Calculated properties

## V<sub>3</sub>O<sub>2</sub>N<sub>2</sub>H (space group P-6m2)
PBE results
calculated density: 5.39 g/cc
energy relative to the most stable decomposition products: -19 meV atom⁻¹
E<sub>coh</sub> per atom: 5.91 eV per atom
density of states at the Fermi energy: 0.10 per eV per atom